Calculated properties

Task: estimate the N12 result for O1 Si1 Ti2 [R3m].
Answer: unit cell volume (hexagonal axes) 142.7 Å³ and number of formula units Z 3

Task: estimate the PBEsol result for ordered AlP0.25As0.75 [Pm].
Answer: unit cell volume (8 atoms) 178.2 Å³

Q: What does r2SCAN+rVV10 give for TlAuF6 [P41212]?
A: The volume of the conventional unit cell is 896.0 Å³, the number of formula units Z is 8 and the volume per atom is 14.00 Å³.

Q: What does LDA give for K2SrPbSn2O7 [P3]?
A: The unit cell volume is 249.5 Å³, the number of atoms in the cell is 13 and the volume per atom is 19.19 Å³.

Q: What does PBE give for hexagonal UPt3?
A: The cell volume V is 144.2 Å³ and the number of atoms in the cell is 8.

Task: estimate the PET-MAD-S 1.6 (machine-learned potential) result for Rb2KNF6 [Fm-3m].
Answer: cell volume 633.7 Å³ and number of atoms in the cell 40

Q: What does r2SCAN+rVV10 give for ZnGeAs2 [P-42c]?
A: The volume of the conventional unit cell is 356.0 Å³ and the number of formula units Z is 4.

Q: What does r2SCAN+D3(BJ) give for C8H12S4 [P-1]?
A: The unit cell volume is 263.4 Å³ and the number of formula units Z is 1.

Task: estimate the r²SCAN result for RbAgGaF5 (rubidium silver gallium fluoride) [Pmmm].
Answer: unit cell volume (Z = 1) 132.1 Å³

Q: What does r2SCAN+rVV10 give for Na4SnW3O12 (sodium tin tungsten oxide) [Cc]?
A: The unit cell volume (Z = 4) is 1196 Å³.

Q: What does LDA give for YTiGe (yttrium titanium germanide) [I4/mmm]?
A: The cell volume is 235.7 Å³, the number of formula units Z is 4 and the volume per atom is 19.64 Å³.

Q: What does PET-OMAD-S+D3(BJ) (machine-learned potential) give for orthorhombic Sb2O3 [Pccn]?
A: The conventional cell volume (Z = 4) is 305.3 Å³.

Task: estimate the r²SCAN result for Mg2Ag4In intermetallic [P1].
Answer: volume of the unit cell (14 atoms) 274.0 Å³

Task: estimate the r²SCAN result for NaBaAlF6 (sodium barium aluminum fluoride) [Pna2_1].
Answer: unit cell volume (Z = 8) 995.0 Å³

Task: estimate the HISS result for Pd2P [Cmc21].
Answer: volume of the conventional unit cell (Z = 8) 342.5 Å³

Task: estimate the r2SCAN+D3(BJ)-ATM result for VAgZn2 intermetallic [P4/mmm].
Answer: volume of the conventional unit cell (4 atoms) 57.26 Å³

Q: What does r²SCAN give for BiRhO3 (bismuth rhodium oxide) [C2/m]?
A: The unit cell volume (Z = 4) is 264.0 Å³.

Q: What does r²SCAN give for Zr2CoSi2 (zirconium cobalt silicide) [C2/m]?
A: The unit cell volume (20 atoms) is 317.9 Å³ and the volume per atom is 15.90 Å³.

Task: estimate the r2SCAN+U+rVV10 result for I1 Ni1 O2 Sb1 [P2_1/m].
Answer: unit cell volume 199.9 Å³, number of atoms in the cell 10 and volume per atom 19.99 Å³

Task: estimate the PBEsol result for YNi2In intermetallic [P6_3/mmc].
Answer: unit cell volume (8 atoms) 137.1 Å³

Task: estimate the r2SCAN+rVV10 result for ZnBeTe2 (zinc beryllium telluride) [I-42d].
Answer: cell volume 401.1 Å³ and number of formula units Z 4

Task: estimate the r²SCAN result for Si [Im-3m].
Answer: volume of the conventional unit cell 300.2 Å³ and number of atoms in the cell 12

Q: What does r²SCAN give for MnFe2 intermetallic [I4/mmm]?
A: The unit cell volume is 73.50 Å³ and the number of atoms in the cell is 6.

Q: What does PBE+U give for Mn4Pb2O9F2 [C2/m]?
A: The volume of the conventional unit cell is 408.3 Å³, the number of atoms in the cell is 34 and the volume per atom is 12.01 Å³.